Computed values

| crystal | functional | remark | E$_c$ − E$_F$ at the interface [eV] | E$_F$ − E$_v$ at the interface [eV] |
|---|---|---|---|---|
| cubic Sc$_3$InN (110)/orthorhombic scandium(III) sulfide (001) interface | r2SCAN+rVV10 with HSE06 band edges | this method failed a lab check: a barrier's change between two metals on one substrate | 0.22 | 1.71 |